DFT results

WTeO<sub>6</sub> [No. 10]; SCAN; computed band gap E<sub>g</sub> 1.55 eV
gallium-germanium-selenium glass (11 at.% Ga, 19 at.% Ge and 70 at.% Se); r2SCAN+rVV10 (remark: a learned potential made the glass); volumetric mass density 4.319 g/cm^3; elastic modulus 18.380 GPa; mean coordination number (MCN) 2.707; mean bond length 2.391 Å; formation energy per atom (E<sub>form</sub>) -0.262 eV/atom